DFT results

With GGA-PBEsol, we obtain for zircon-type TaBO4 a cell volume of 211.9 Å³ and a number of formula units Z of 4. Calculations on Zr4Ni3Rh (space group Pmm2) with r²SCAN yield a conventional cell volume (8 atoms) of 135.9 Å³. With GGA-PBEsol, we obtain for Au7Co (space group Fm-3m) (remark: not the ground state) a unit cell volume (Z = 4) of 525.0 Å³ and a volume per atom of 16.41 Å³. With GFN1-xTB (tight binding), we obtain for ZrNb9 (space group P4/mmm) a unit cell volume (10 atoms) of 197.4 Å³ and a volume per atom of 19.74 Å³. With r²SCAN, we obtain for FeB-type ZrGe a cell volume V of 150.4 Å³ and a number of atoms in the cell of 8. Calculations on K2NiF4-type Rb2ZnF4 (space group I4/mmm) with HSE06 yield a cell volume V of 239.9 Å³, a number of atoms in the cell of 14 and a volume per atom of 17.13 Å³. Calculations on ScGaO3 (space group R3c) with GGA-PBEsol yield a volume of the conventional unit cell (hexagonal axes) of 318.5 Å³ and a number of atoms in the cell of 30. With GGA-PBEsol, we obtain for Cr3PtAu4 (space group Cmmm) (remark: not the ground state; doubtful: it relaxed to a cell whose proportions differ from the given one's by over 8%) a unit cell volume of 255.1 Å³ and a number of atoms in the cell of 16. With GGA-PBEsol, we obtain for Mn3Co4Al (space group Fmmm) a unit-cell volume (32 atoms) of 355.0 Å³ and a volume per atom of 11.09 Å³. Calculations on LiAgAl2Se4 (space group I-4) with LDA yield a cell volume of 363.6 Å³ and a number of atoms in the cell of 16. With GGA-PBE, we obtain for PbSb2O6-type SrSb2O6 (space group P-31m) a unit cell volume (9 atoms) of 135.6 Å³. Calculations on CuBi2 (space group I4/mmm) with PBE+D3(BJ) yield a volume of the conventional unit cell of 143.6 Å³ and a number of formula units Z of 2. With r²SCAN, we obtain for NaSr3TaO6 (space group R-3c) a unit cell volume (hexagonal axes, 66 atoms) of 961.0 Å³ and a volume per atom of 14.56 Å³. Calculations on Hf3V3Ag4 (space group Amm2) with GGA-PBEsol yield a volume of the unit cell of 337.4 Å³ and a number of atoms in the cell of 20. Calculations on Pd2Co3In2 (space group C2/m) with GGA-PBEsol yield a cell volume V (Z = 2) of 201.1 Å³ and a volume per atom of 14.36 Å³. Calculations on Li3BrICl (space group Cc) with GGA-PBEsol yield a cell volume V (Z = 4) of 602.5 Å³. With r²SCAN+U, we obtain for Zn3MoO6 (space group R3) a volume of the conventional unit cell (hexagonal axes) of 323.4 Å³ and a number of formula units Z of 3. With r²SCAN, we obtain for PtBeSi (space group F-43m) a cell volume V of 171.6 Å³ and a number of formula units Z of 4. With MACE-MPA-0 (machine-learned potential), we obtain for Hf2InN (space group P63/mmc) a conventional cell volume of 134.4 Å³ and a number of formula units Z of 2. Calculations on Zn2SnGeS6 (space group R3) with PET-MAD-S 1.6+D3(BJ) (machine-learned potential) yield a volume of the conventional unit cell (hexagonal axes) of 595.9 Å³ and a number of atoms in the cell of 30. With LDA, we obtain for MgAuSb (space group F-43m) a cell volume of 260.9 Å³ and a number of formula units Z of 4. Calculations on LiCuZnSnS2Se2 (space group P1) with GGA-PBEsol yield a cell volume V (Z = 1) of 172.4 Å³. With GGA-PBEsol, we obtain for Rh3Zn2Sb (space group P-3m1) a conventional cell volume of 85.98 Å³ and a number of formula units Z of 1. With r²SCAN, we obtain for TiTa2Rh9 (space group P4/mmm) a unit cell volume of 171.2 Å³, a number of atoms in the cell of 12 and a volume per atom of 14.27 Å³. With GGA-PBEsol, we obtain for NaLuTe2 (space group R-3m) a volume of the unit cell (hexagonal axes, Z = 3) of 356.9 Å³. Calculations on NiAs-type PdTe with LDA yield a conventional cell volume (4 atoms) of 82.55 Å³. With PET-MAD-S 1.6 (machine-learned potential), we obtain for Hg4S3Se (space group I4/mmm) a volume of the unit cell of 350.4 Å³, a number of formula units Z of 2 and a volume per atom of 21.90 Å³. Calculations on PtPd2NiSi4 (space group Pm) with LDA yield a cell volume (Z = 1) of 110.1 Å³. Calculations on BiCrO3 (space group R3c) with r²SCAN yield a cell volume (hexagonal axes) of 357.3 Å³ and a number of atoms in the cell of 30. Calculations on β-Hf with r²SCAN yield a unit cell volume (2 atoms) of 44.33 Å³. Calculations on TaNb2P3 (space group Cc) with PET-OMAD-S (machine-learned potential) yield a cell volume of 372.7 Å³ and a number of formula units Z of 4. With GGA-PBE, we obtain for Ba3TaTi2O9 (space group P4/mmm) a unit cell volume (15 atoms) of 203.4 Å³.